ordered Cd0.25Zn0.75Te [#38] by PBEsol → E_form -0.4 eV atom⁻¹
C3H16N2O8P2 [#15] by r2SCAN+rVV10 → E_form -1.0 eV atom⁻¹
Sc16PoTe8S15 [#35] by HSEsol → E_form -1.9 eV atom⁻¹
CaSiN2 [#122] by LDA (remark: doubtful: it includes the strain energy of another functional's geometry) → E_form -1.6 eV atom⁻¹